formula & symmetry & case & method & result \\
\hline
1T-stannic sulfide & - & two-dimensional (2D) nanosheet, 4-layer-thick film & PET-MAD-S 1.6+D3(BJ) (machine-learned potential) & cleavage energy E_cl 0.30 J/m^2 \\
cubic Ba1 Sb3 & Pm3̄m & - & r2SCAN+rVV10, for the best-conducting or the mean polarisation & ħω_p of the lowest plasmon (most conductive polarisation or polarisation average) 13.28 eV \\
orthorhombic Bi1 Cu1 O2 & Immm & ε_biax = -2.25% in the (010) plane & HSE & theoretical smallest valence-to-conduction band gap at the same k-point 1.690 eV \\
BaSi2Se5 & Fd-3m & - & r2SCAN+rVV10 & enthalpy of formation -1.03 eV atom⁻¹ \\
tetragonal Na1 Ni2 S2 & I4/mmm & - & r2SCAN+rVV10 & crystallographic density D_x 4.25 g/cm3; E_hull (compound itself excluded from the hull) 61 meV atom⁻¹; cohesive energy of the solid 4.06 eV atom⁻¹; N(E_F) 0.56 per eV per atom \\
hexagonal columbium carbide & P6̄m2 & - & r²SCAN & DOS near E_F (about ±0.2 eV) 0.785 states/eV per atom; mean carrier speed at the Fermi energy 3.721 10⁵ m/s; directionally averaged bare plasma frequency 5.393 eV; Drude ħω_p (ab-plane component) 5.626 eV; c-axis Drude plasma frequency 4.893 eV; directionally averaged resistivity–mean free path product 7.203 10⁻¹⁶ Ω m² \\
tetragonal yttrium oxide bromide & P4/nmm & - & r2SCAN, averaged at 300 K & average hole effective mass 1.83 m₀ \\
rock-salt YN & Fm-3m & (001) surface, 9.7 Å film & GGA-PBEsol & surface electron affinity χ 3.07 eV \\